Task: estimate the r2SCAN and r2SCAN+rVV10 result for monoclinic Sn₂SiS₄ [P2₁/c, monoclinic].
Answer: electronic permittivity 7.32, ionic permittivity 14.6, refractive index 2.71, birefringence 0.162, reflectance below the gap 0.212 and electronic polarisability 27.7 Å³ per formula unit

Q: What does r2SCAN and r2SCAN+rVV10 give for rhombohedral SrCa₈Bi₆ [R3̄, rhombohedral]?
A: The electronic permittivity is 8.58, the ionic permittivity is 6.06, the refractive index is 2.93, the birefringence is 0.172, the reflectance below the gap is 0.241 and the electronic polarisability is 92.3 Å³ per formula unit.